Calculated properties

tetragonal Ta₂Mo₃ (I4/mmm, No. 139) by r²SCAN -> energy above hull (E_hull) 0.0 meV per atom, cohesive energy 6.76 eV atom⁻¹, total density of states (TDOS) at E_F 0.55 per eV per atom, band-structure Sommerfeld coefficient γ_band 6.50 mJ/(mol K²), D_calc 13.13 g/cc, SOC-corrected formation energy -0.203 eV atom⁻¹
Sr2Rh3CuSb4 (P-4m2) by r²SCAN -> energy above hull (E_hull) 47 meV per atom, cohesive energy 4.10 eV atom⁻¹, total density of states (TDOS) at E_F 0.49 per eV per atom, band-structure Sommerfeld coefficient γ_band 11.4 mJ/(mol K²), D_calc 7.72 g/cc, SOC-corrected formation energy -0.696 eV atom⁻¹
tetragonal FePd₄Cu₄ (I4/mmm, No. 139) by r²SCAN -> energy above hull (E_hull) 41 meV per atom, cohesive energy 4.18 eV atom⁻¹, total density of states (TDOS) at E_F 0.36 per eV per atom, band-structure Sommerfeld coefficient γ_band 7.65 mJ/(mol K²), D_calc 10.29 g/cc
orthorhombic La₈Au₂Al (Imm2, No. 44) by r²SCAN -> energy above hull (E_hull) 47 meV per atom, cohesive energy 4.20 eV atom⁻¹, total density of states (TDOS) at E_F 0.97 per eV per atom, band-structure Sommerfeld coefficient γ_band 25.2 mJ/(mol K²), D_calc 7.33 g/cc, SOC-corrected formation energy -0.404 eV atom⁻¹
TiNbGaN (P-6m2) by r²SCAN -> energy above hull (E_hull) 110 meV per atom, cohesive energy 5.76 eV atom⁻¹, total density of states (TDOS) at E_F 0.57 per eV per atom, band-structure Sommerfeld coefficient γ_band 5.40 mJ/(mol K²), D_calc 6.93 g/cc
monoclinic CaLaAu₂ (P2₁/m, No. 11) by r²SCAN -> energy above hull (E_hull) 0.0 meV per atom, cohesive energy 4.10 eV atom⁻¹, total density of states (TDOS) at E_F 0.71 per eV per atom, band-structure Sommerfeld coefficient γ_band 6.72 mJ/(mol K²), D_calc 9.00 g/cc, SOC-corrected formation energy -0.900 eV atom⁻¹
orthorhombic VW₂Mo₃ (Cmmm, No. 65) by r²SCAN -> energy above hull (E_hull) 8 meV per atom, cohesive energy 6.32 eV atom⁻¹, total density of states (TDOS) at E_F 0.45 per eV per atom, band-structure Sommerfeld coefficient γ_band 6.30 mJ/(mol K²), D_calc 12.77 g/cc, SOC-corrected formation energy -0.065 eV atom⁻¹
monoclinic Y₆BiSb₅ (C2/m, No. 12) by r2SCAN+rVV10 -> energy above hull (E_hull) 0.0 meV per atom, cohesive energy 4.91 eV atom⁻¹, total density of states (TDOS) at E_F 0.12 per eV per atom, band-structure Sommerfeld coefficient γ_band 3.2 mJ/(mol K²), D_calc 6.27 g/cc, SOC-corrected formation energy -1.359 eV atom⁻¹
cubic Rb₄LiMn₃Br₁₂ (Im3̄m, No. 229) by r2SCAN+U+rVV10 -> energy above hull (E_hull) 22 meV per atom, total density of states (TDOS) at E_F 0.22 per eV per atom, band-structure Sommerfeld coefficient γ_band 10.2 mJ/(mol K²), D_calc 4.14 g/cc
cubic Ho₄RhCd (F4̄3m, No. 216) by r²SCAN -> energy above hull (E_hull) 0.0 meV per atom, total density of states (TDOS) at E_F 0.80 per eV per atom, band-structure Sommerfeld coefficient γ_band 11.34 mJ/(mol K²), D_calc 9.55 g/cc
PtHg (P4/mmm) by r²SCAN -> energy above hull (E_hull) 84 meV per atom, cohesive energy 3.08 eV atom⁻¹, total density of states (TDOS) at E_F 0.24 per eV per atom, band-structure Sommerfeld coefficient γ_band 1.14 mJ/(mol K²), D_calc 18.67 g/cc, SOC-corrected formation energy -0.014 eV atom⁻¹
rhombohedral ScTiNi₂Sn₂ (R3m, No. 160) by r²SCAN -> energy above hull (E_hull) 6 meV per atom, cohesive energy 4.70 eV atom⁻¹, total density of states (TDOS) at E_F 0.55 per eV per atom, band-structure Sommerfeld coefficient γ_band 7.80 mJ/(mol K²), D_calc 6.82 g/cc, SOC-corrected formation energy -0.608 eV atom⁻¹